DFT results

We ran r2SCAN+rVV10 on lithium hexafluoroplumbate (R-3) and found that its total spin moment is 0.00 μB per formula unit.
We ran r2SCAN on Cr3SiTi2 (P6_3/mmc) and found that its magnetic moment is 0.00 μB/formula unit.
When LiPaS4Sc (Imma) is calculated with r2SCAN, the total spin moment per formula unit is 1.00 μB.
We ran r2SCAN on C2FeSc (P4/nmm) and found that its net magnetic moment is 0.00 μB per formula unit.
When NbFe2B4 (Immm) is calculated with r2SCAN (remark: other calculations of this phase find no net moment), the total magnetic moment is 2.58 μB/formula unit.
When Li3SrNiBi5 (C2/m) is calculated with r2SCAN+rVV10, the net magnetic moment is 0.00 μB per formula unit.
When FeNiSn (F-43m) is calculated with r2SCAN, the magnetic moment is 3.86 μB/formula unit.
We ran r2SCAN on Co2S3Se (P2_1) and found that its total magnetic moment per formula unit is 2.00 μB.
When Mn3Co4 (I4mm) is calculated with MS1 (remark: another spin order may be lower), the magnetic moment is 17.90 μB per formula unit.
When Cl7SbZn (Fddd) is calculated with r2SCAN+rVV10, the total spin moment is 0.00 μB per formula unit.
When HfAs (P-6m2) is calculated with r2SCAN+rVV10, the magnetic moment is 0.8 μB per formula unit.
When PSc4Se3 (Cmmm) is calculated with r2SCAN, the magnetic moment is 0.00 μB/formula unit.
When SrAg3Ni4O12 (Im-3) is calculated with r2SCAN+U, the total magnetic moment is 3.0 μB/formula unit.
We ran r2SCAN on KCd2ScTe4 (P-3m1) and found that its magnetic moment is 0.00 μB/formula unit.
When KLuNb2O7 (I-4m2) is calculated with HSE06, the magnetic moment is 0.00 μB/formula unit.
When MnPt12Sb3 (P4/mmm) is calculated with r2SCAN, the net magnetisation per formula unit is 0.00 μ_B.
We ran r2SCAN+rVV10 on CsFeMnS3 (C222_1) and found that its total magnetic moment is 0.00 μB per formula unit.
We ran r2SCAN on Cs9O21Os4 (P1) (remark: the magnetic order is undecided) and found that its total spin moment is 1.00 μB per formula unit.
When BaLaLiS2Te (Pnma) is calculated with r2SCAN, the magnetic moment is 0.00 μB/formula unit.
When Al2Cd2Te5 (C2) is calculated with r2SCAN, the net magnetisation is 0.00 μB per formula unit.
We ran r2SCAN on As3Cd2I (C2/c) and found that its magnetic moment is 0.00 μB per formula unit.
We ran r2SCAN on N8Ti7Zr (Fm-3m) and found that its total spin moment is 0.00 μB/formula unit.
We ran r2SCAN+U+rVV10 on Cl6Fe2Hg (P2_1/c) and found that its total spin moment is 1.00 μB/formula unit.
We ran r2SCAN+U+rVV10 on CuO3Ta (R-3) and found that its magnetic moment is 0.00 μB/formula unit.